Simulation summary

Task: estimate the DFT (PBEsol) result for In$_{3}$AlSb$_{4}$ (I-42m, #121) (remark: doubtful: differences from other cells or methods may come from unequal k-meshes, smearings or other settings).
Answer: mean linear thermal expansion coefficient at 300 K 4.228 10⁻⁶/K and mean Grüneisen parameter at 300 K 0.482

Experiment gives BeO (P63mc) a Grüneisen parameter of 1.27. Experiment gives BeO (wurtzite, P63mc) a linear thermal expansion coefficient of 7.5 10⁻⁶/K (ceramic).
Task: estimate the DFT (r2SCAN) result for zinc-blende BeO (remark: doubtful: two programs disagree under PBEsol).
Answer: mean linear thermal expansion coefficient at 300 K 4.543 10⁻⁶/K and mean Grüneisen parameter at 300 K 0.980